Calculated properties

At the r²SCAN+rVV10 level, In2TeSe (space group P-6m2) (at 600 K) shows a median mean free path of heat-carrying phonons of 28 nm, a median vg (heat carriers) of 1.5 km s⁻¹ and a median phonon lifetime (heat-carrying modes) of 17 ps. At the r²SCAN+rVV10 level, orthorhombic Pt3Cs2S4 (space group Fmmm) (T = 600 K) shows a median mean free path of heat-carrying phonons of 7.3 nm, a median vg (heat carriers) of 1.5 km s⁻¹ and a median phonon lifetime (heat-carrying modes) of 4.8 ps. According to r²SCAN, Nd2HgO4 (space group C2/m) (at 300 K) has a median mean free path of heat-carrying phonons of 79 nm, a median vg (heat carriers) of 2.2 km s⁻¹ and a median phonon lifetime (heat-carrying modes) of 33 ps. At the r²SCAN level, monoclinic neodymium aluminium borate (NdAl3(BO3)4) (space group C2/c) (T = 300 K) shows a median mean free path of heat-carrying phonons of 20 nm, a median vg (heat carriers) of 3.1 km s⁻¹ and a median phonon lifetime (heat-carrying modes) of 7.2 ps. According to r²SCAN, orthorhombic ZnLa2O4 (space group Pnma) (T = 600 K) has a median mean free path of heat-carrying phonons of 24 nm, a median vg (heat carriers) of 2.3 km s⁻¹ and a median phonon lifetime (heat-carrying modes) of 9.0 ps. According to r²SCAN, monoclinic monocalcium dialuminate (CaAl4O7) (space group C2/c) (T = 300 K) has a median mean free path of heat-carrying phonons of 41 nm, a median vg (heat carriers) of 3.7 km s⁻¹ and a median phonon lifetime (heat-carrying modes) of 9.0 ps. According to r²SCAN, cubic Cr4GaAuS8 (space group F-43m) (T = 300 K) has a median mean free path of heat-carrying phonons of 22 nm, a median vg (heat carriers) of 2.5 km s⁻¹ and a median phonon lifetime (heat-carrying modes) of 10 ps. At the r²SCAN level, monoclinic calcium orthosilicate (Ca2SiO4) (space group P21/c) (T = 300 K) shows a median mean free path of heat-carrying phonons of 24 nm, a median vg (heat carriers) of 3.5 km s⁻¹ and a median phonon lifetime (heat-carrying modes) of 5.8 ps. At the r²SCAN level, cubic Al2Nb3C (space group P4132) (T = 600 K) shows a median mean free path of heat-carrying phonons of 28 nm, a median vg (heat carriers) of 4.0 km s⁻¹ and a median phonon lifetime (heat-carrying modes) of 7.7 ps. At the r²SCAN level, rhombohedral Ca3Sc2Se6O18 (space group R-3c) (T = 600 K) shows a median mean free path of heat-carrying phonons of 11 nm, a median vg (heat carriers) of 2.5 km s⁻¹ and a median phonon lifetime (heat-carrying modes) of 3.1 ps. According to r²SCAN, chalcopyrite AgInS2 (space group I-42d) (at 300 K) has a median mean free path of heat-carrying phonons of 18 nm, a median vg (heat carriers) of 1.6 km s⁻¹ and a median phonon lifetime (heat-carrying modes) of 11 ps. According to r²SCAN, FeTiTe (space group F-43m) (at 300 K) has a median mean free path of heat-carrying phonons of 66 nm, a median vg (heat carriers) of 3.1 km s⁻¹ and a median phonon lifetime (heat-carrying modes) of 17 ps.